PBEsol predicts that ordered Sc0.5Ga0.5N (P4/mmm) has a unit cell volume (4 atoms) of 41.71 Å³.
rVV10 gives Ag2 Br6 Ir1 (R-3) a unit cell volume (hexagonal axes, Z = 3) of 717.5 Å³ and a volume per atom of 26.57 Å³.
r²SCAN gives CaLiSeF (P4/nmm) a volume of the conventional unit cell of 136.1 Å³ and a number of atoms in the cell of 8.
PET-MAD-S 1.6 (machine-learned potential) predicts that ordered Cs0.75Rb0.25F (Cmmm) has a unit cell volume (16 atoms) of 415.9 Å³ and a volume per atom of 26.00 Å³.
r²SCAN gives Co2 In1 Sc6 (Immm) a conventional cell volume of 731.9 Å³, a number of atoms in the cell of 36 and a volume per atom of 20.33 Å³.
PBEsol gives C1 Ge2 N4 O2 Si1 (P1) a volume of the conventional unit cell (Z = 1) of 111.0 Å³.
r²SCAN predicts that As2 Mn3 (C2/m) has a unit cell volume of 341.4 Å³ and a number of formula units Z of 4.
MACE-MPA-0 (machine-learned potential) gives Cr1 Nb1 Ru1 Ta1 (P4mm) a volume of the conventional unit cell of 61.63 Å³, a number of formula units Z of 1 and a volume per atom of 15.41 Å³.
PBEsol predicts that Fe9 Hf2 Sc1 (R-3m) has a cell volume (hexagonal axes, 36 atoms) of 467.0 Å³.
r2SCAN+rVV10 gives Cl4 K6 O1 (R-3c) a volume of the conventional unit cell (hexagonal axes) of 1843 Å³ and a number of atoms in the cell of 66.
PBEsol predicts that α-gallium oxide (R-3c) has a unit-cell volume (hexagonal axes, Z = 6) of 292.1 Å³ and a volume per atom of 9.735 Å³.
AM05 gives zircon-type scandium phosphate (I41/amd) a unit cell volume of 252.0 Å³, a number of formula units Z of 4 and a volume per atom of 10.50 Å³.
r²SCAN predicts that As1 Li6 Sb1 (P-6m2) has a unit cell volume of 142.1 Å³, a number of formula units Z of 1 and a volume per atom of 17.76 Å³.
SevenNet-0 (machine-learned potential) gives Co1 Ru1 Si4 (P4/mmm) a unit cell volume (6 atoms) of 83.61 Å³.
r²SCAN predicts that Al1 Mo1 O3 (R-3) has a unit-cell volume (hexagonal axes, Z = 6) of 291.9 Å³.
r²SCAN predicts that galena (lead sulfide) (Fm-3m) has a unit cell volume of 213.2 Å³ and a number of atoms in the cell of 8.
PBEsol gives Sb4 Sn1 Tl2 Zn1 (I-42m) a conventional cell volume (16 atoms) of 540.1 Å³.
LDA predicts that Pd2 Si2 U1 (I4/mmm) has a volume of the unit cell (10 atoms) of 160.4 Å³.
PET-OMat-S+D3(BJ) (machine-learned potential) predicts that In2 S1 Se1 Te1 (Cm) has a volume of the unit cell (Z = 2) of 299.9 Å³.
r²SCAN predicts that Cu1 In1 Se4 Sn1 (Imma) has a cell volume (28 atoms) of 678.1 Å³.
PBE predicts that ordered Cd0.8Hg0.2S (I-4) has a volume of the conventional unit cell (20 atoms) of 532.3 Å³.
PBEsol predicts that Ca1 Cu1 Hf1 O4 (I4mm) has a volume of the unit cell of 160.0 Å³ and a number of atoms in the cell of 14.
r²SCAN gives LaAu4 (I4/mmm) a unit cell volume (Z = 2) of 217.3 Å³.
HSE06 gives F4 Fe1 Mg1 (C2/c) a volume of the unit cell (24 atoms) of 272.8 Å³.
r2SCAN+D3(BJ) gives Zr3S2Se2Te2 (P3m1) a unit cell volume of 241.1 Å³ and a number of atoms in the cell of 9.
r²SCAN predicts that As5 Sb3 Te6 (Pm) has a volume of the unit cell of 411.3 Å³ and a number of atoms in the cell of 14.
PET-MAD-S 1.6 (machine-learned potential) predicts that Cd1 F6 Sn1 (R-3) has a unit cell volume (hexagonal axes, 24 atoms) of 358.1 Å³.
r²SCAN predicts that MgTe (Cmc21) has a cell volume V of 270.5 Å³ and a number of formula units Z of 4.
MACE-MPA-0 (machine-learned potential) gives Tl2TeCl6 (Fm-3m) a cell volume V (Z = 4) of 1122 Å³ and a volume per atom of 31.17 Å³.
PBE predicts that C1 La1 Re2 Si1 (Cmcm) has a unit cell volume of 333.3 Å³, a number of formula units Z of 4 and a volume per atom of 16.67 Å³.
SevenNet-l3i5 (machine-learned potential) gives Co3 Ir3 Rh3 Ta1 V2 (P-1) a volume of the conventional unit cell of 162.4 Å³, a number of formula units Z of 1 and a volume per atom of 13.54 Å³.
r²SCAN predicts that Ac5 O12 Ta2 (C2/m) has a cell volume of 646.4 Å³ and a number of atoms in the cell of 38.